Calculated properties

compound & space group & method & result \\
\hline
CrB-type YSi & Cmcm & r2SCAN+rVV10 & net magnetisation 0.00 μB per formula unit \\
orthorhombic YZn₄Ge₂ & Pnma & r2SCAN & magnetic moment 0.00 μB per formula unit \\